Simulation summary

Within r2SCAN+D3(BJ), Sb₂Ga₂Se₃Te₃ [P2/m] is found to have a volume of the conventional unit cell of 272.6 Å³ and a number of atoms in the cell of 10. BaCaZn [P2₁/m] was studied in DFT (PBEsol), where its volume of the conventional unit cell equals 218.1 Å³, its number of formula units Z equals 2 and its volume per atom equals 36.35 Å³. CrNiB₃ [Cmcm] was studied in DFT (r2SCAN), where its volume of the conventional unit cell equals 156.4 Å³ and its number of atoms in the cell equals 20. Within DFT (r2SCAN), HfZrTi₂O₈ [C2/m] is found to have a volume of the conventional unit cell (24 atoms) of 246.9 Å³ and a volume per atom of 10.29 Å³. Within DFT (PBEsol), potassium hexabromostannate (K₂SnBr₆) [P2₁/c] is found to have a volume of the conventional unit cell (18 atoms) of 585.4 Å³. Within DFT (r2SCAN), YGaTeO6 [P-31c] is found to have a volume of the conventional unit cell (Z = 2) of 220.3 Å³. Ca₅FePb₃ [P6₃/mcm] was studied in DFT (r2SCAN), where its volume of the conventional unit cell (Z = 2) equals 527.4 Å³ and its volume per atom equals 29.30 Å³. SnTi₃O₈ [Cmmm] was studied in SevenNet-l3i5 (machine-learned potential), where its volume of the conventional unit cell (Z = 2) equals 268.5 Å³ and its volume per atom equals 11.19 Å³. Within PET-OMat-S (machine-learned potential), WTiV₂O₈ [Cm] is found to have a volume of the conventional unit cell (24 atoms) of 308.3 Å³. Within rev-vdW-DF2, TaVMo2O11 [R3m] is found to have a volume of the conventional unit cell (hexagonal axes, 45 atoms) of 669.0 Å³. Within SevenNet-0 (machine-learned potential), TlVF₆ [R-3] (remark: doubtful: it relaxed to a cell whose proportions differ from the given one's by over 8%) is found to have a volume of the conventional unit cell (hexagonal axes) of 492.3 Å³, a number of atoms in the cell of 24 and a volume per atom of 20.51 Å³. Within r2SCAN+rVV10, PbGe₂Se₂ [P-3m1] is found to have a volume of the conventional unit cell (5 atoms) of 139.1 Å³. CrFe₄ [C2/m] was studied in DFT (PBEsol), where its volume of the conventional unit cell (10 atoms) equals 109.5 Å³ and its volume per atom equals 10.95 Å³. Within PBE0, hafnium molybdate (HfMo₂O₈) [P4/nnc] is found to have a volume of the conventional unit cell of 332.0 Å³ and a number of formula units Z of 2. Au₇Al [Fm-3m] was studied in DFT (PBEsol), where its volume of the conventional unit cell equals 537.3 Å³ and its number of formula units Z equals 4. Within MACE-MPA-0 (machine-learned potential), Ba2ZrTiO6 [P4mm] is found to have a volume of the conventional unit cell of 143.1 Å³, a number of formula units Z of 1 and a volume per atom of 14.31 Å³.